formula	symmetry	method	result
cubic YScFe4	F-43m, #216	DFT-r2SCAN	field gradient Vzz (Y) 0.00 ×10²¹ V/m²; field gradient Vzz (Sc) 0.00 ×10²¹ V/m²; field gradient Vzz (Fe) -5.42 ×10²¹ V/m²; field gradient's asymmetry (Fe) 0.00
Ca2HfMoO6	P21/c	r2SCAN+U	field gradient Vzz (Ca) -2.22 ×10²¹ V/m²; field gradient's asymmetry (Ca) 0.26; quadrupole coupling size (Ca) 2.19 MHz; highest NQR line (Ca) 0.466 MHz; field gradient Vzz (Hf) -12.8 ×10²¹ V/m²; field gradient's asymmetry (Hf) 0.53
VRh8Ga2	C2/m	DFT-r2SCAN	field gradient Vzz (V) -0.70 ×10²¹ V/m²; field gradient's asymmetry (V) 0.63; quadrupole coupling size (V) 0.882 MHz; highest NQR line (V) 0.181 MHz; field gradient Vzz (Ga) -3.35 ×10²¹ V/m²; field gradient's asymmetry (Ga) 0.29
La6GeSb2Se3	C2/m	r2SCAN+rVV10	field gradient Vzz (Ge) -0.98 ×10²¹ V/m²; field gradient's asymmetry (Ge) 0.95; quadrupole coupling size (Ge) 4.67 MHz; highest NQR line (Ge) 0.718 MHz; field gradient Vzz (Sb) 1.91 ×10²¹ V/m²; field gradient's asymmetry (Sb) 0.45
triclinic Fe3Rh2Ir6	P-1, #2	DFT-r2SCAN	field gradient Vzz (Rh) 1.33 ×10²¹ V/m²
monoclinic CaVBr4	C2/m, #12	r2SCAN+U+rVV10	field gradient Vzz (Ca) 0.99 ×10²¹ V/m²; field gradient's asymmetry (Ca) 0.81; quadrupole coupling size (Ca) 0.972 MHz; highest NQR line (Ca) 0.194 MHz; field gradient Vzz (V) -0.81 ×10²¹ V/m²; field gradient's asymmetry (V) 0.69
NaPH2Se2	C2/m	r2SCAN+rVV10	field gradient Vzz (H) 1.59 ×10²¹ V/m²; field gradient's asymmetry (H) 0.02; quadrupole coupling size (H) 0.110 MHz; highest NQR line (H) 0.083 MHz
monoclinic RbAgBe2F6	C2/c, #15	DFT-r2SCAN	field gradient Vzz (Be) -0.39 ×10²¹ V/m²; field gradient's asymmetry (Be) 0.63; quadrupole coupling size (Be) 0.493 MHz; highest NQR line (Be) 0.262 MHz